## Zn4SbPN6 [Cm]
HSE06 results
cell volume V (Z = 2): 280.8 Å³